When SrCuThSe$_{4}$ (P2$_{1}$/m) is calculated with r2SCAN+rVV10, the Cu quadrupolar coupling constant C$_{Q}$ (absolute value) is 20.5 MHz, the position of the highest-frequency peak in the copper NQR spectrum is 11.7 MHz, the V$_{zz}$ at the Th nucleus is 17.0 ×10²¹ V/m², the Th quadrupolar asymmetry parameter η$_{Q}$ is 0.43, the Th quadrupolar coupling constant C$_{Q}$ (absolute value) is 1279 MHz and the position of the highest-frequency peak in the thorium NQR spectrum is 371 MHz.
When Na2CuInF8 (P-1) is calculated with r2SCAN, the Cu quadrupolar coupling constant C$_{Q}$ (absolute value) is 136 MHz, the position of the highest-frequency peak in the copper NQR spectrum is 67.9 MHz, the V$_{zz}$ at the In nucleus is 23.7 ×10²¹ V/m², the In quadrupolar asymmetry parameter η$_{Q}$ is 0.25, the In quadrupolar coupling constant C$_{Q}$ (absolute value) is 442 MHz and the position of the highest-frequency peak in the indium NQR spectrum is 73.3 MHz.
We ran r2SCAN+U+rVV10 on ordered Cs$_{0.5}$Rb$_{0.5}$FeI$_{4}$ (C2/m) and found that its Rb quadrupolar coupling constant C$_{Q}$ (absolute value) is 11.4 MHz, its position of the highest-frequency peak in the rubidium NQR spectrum is 6.26 MHz, its V$_{zz}$ at the Fe nucleus is -1.21 ×10²¹ V/m² and its Fe quadrupolar asymmetry parameter η$_{Q}$ is 0.76.
We ran r2SCAN on KZn(BH4)3 (R3) and found that its Zn quadrupolar coupling constant C$_{Q}$ (absolute value) is 23.0 MHz, its position of the highest-frequency peak in the zinc NQR spectrum is 6.90 MHz, its V$_{zz}$ at the B nucleus is -1.03 ×10²¹ V/m², its B quadrupolar asymmetry parameter η$_{Q}$ is 0.17, its B quadrupolar coupling constant C$_{Q}$ (absolute value) is 1.01 MHz and its position of the highest-frequency peak in the boron NQR spectrum is 0.506 MHz.